First-principles data

Within r2SCAN meta-GGA, monoclinic RbCdS3C3N3 in P21/c is found to have a distance to the next valence band of 0.00 eV.
Within r2SCAN meta-GGA, cubic IrPSe in P213 is found to have a distance to the next valence band of 0.00 eV.
monoclinic Sn2PtNiTi2 in Pm was studied in r2SCAN meta-GGA, where its distance to the next valence band equals 0.00 eV.
Na3Ti2O2(PO4)2F in Fmm2 was studied in r2SCAN meta-GGA, where its distance to the next valence band equals 0.31 eV.
Within r2SCAN+rVV10, orthorhombic BeBa2Sb2 in Ibam is found to have a distance to the next valence band of 0.00 eV.
Within r2SCAN+rVV10, monoclinic MgSbO2Cl in P21/m is found to have a distance to the next valence band of 0.24 eV.
Within r2SCAN+rVV10, orthorhombic AgNa2Sb in Cmcm is found to have a distance to the next valence band of 0.22 eV.
trigonal SnLi2I6 in P-31m was studied in r2SCAN+rVV10, where its distance to the next valence band equals 0.00 eV.
Within r2SCAN meta-GGA, orthorhombic CaSbO2I in Cmcm is found to have a distance to the next valence band of 0.75 eV.
Within r2SCAN meta-GGA, monoclinic SnAgYS3 in P21/m is found to have a distance to the next valence band of 0.13 eV.
Sr3CaBr6Cl2 in C2/m was studied in r2SCAN+rVV10, where its distance to the next valence band equals 0.06 eV.
Within r2SCAN+rVV10, C11H20Cl2GeN2 in Cc is found to have a distance to the next valence band of 0.00 eV.